DFT results

compound; symmetry; system; theory; result
PrIr2B2; Fddd; -; r²SCAN; "isochoric heat capacity (50 K) 30.5 J/(mol K); isochoric heat capacity (100 K) 60.5 J/(mol K); isochoric heat capacity (200 K) 88.5 J/(mol K); isochoric heat capacity (298 K) 103.0 J/(mol K); isochoric heat capacity (600 K) 118.0 J/(mol K); isochoric heat capacity (1000 K) 122.0 J/(mol K)"
CuNbAl2 intermetallic; P4/mmm; -; PET-OMAD-S (machine-learned potential); entropy at 298.15 K 108.36 J/(mol K)
ordered W0.25Mo0.75O2; Immm; -; PBEsol+DMFT; electronic heat capacity coefficient γ 3.024 mJ/(mol K²)
antifluorite rubidium telluride (Rb2Te); Fm-3m; -; r²SCAN+rVV10; "vibrational entropy (50 K) 42.3 J/(mol K); vibrational entropy (100 K) 85.8 J/(mol K); vibrational entropy (200 K) 135.6 J/(mol K); vibrational entropy (298 K) 165.0 J/(mol K); vibrational entropy (600 K) 216.9 J/(mol K); vibrational entropy (1000 K) 255.3 J/(mol K)"
magnesium scandium sulfide (MgSc6S8); Fm-3m; -; r²SCAN; "energy above hull 15 meV/atom; cohesive energy 5.41 eV/atom; states at Fermi level 0.30 per eV per atom; unenhanced Sommerfeld coefficient 10.6 mJ/(mol K²); density 3.26 g/cm³"
La2Ag4Zn3Ga; P-4m2; -; r²SCAN; "energy above hull 77 meV/atom; cohesive energy 2.95 eV/atom; states at Fermi level 0.68 per eV per atom; unenhanced Sommerfeld coefficient 16.1 mJ/(mol K²); density 7.69 g/cm³"
rhodium zinc germanide (Rh2ZnGe); P4/mmm; (110) surface, 4.2-Å-thick slab; PBEsol+DMFT; electronic heat capacity coefficient γ 5.092 mJ/(mol K²)
copper aluminum tin sulfide (CuAlSnS4); Imma; -; r²SCAN; "vibrational entropy (50 K) 14.7 J/(mol K); vibrational entropy (100 K) 52.5 J/(mol K); vibrational entropy (200 K) 129.5 J/(mol K); vibrational entropy (298 K) 187.6 J/(mol K); vibrational entropy (600 K) 302.4 J/(mol K); vibrational entropy (1000 K) 389.9 J/(mol K)"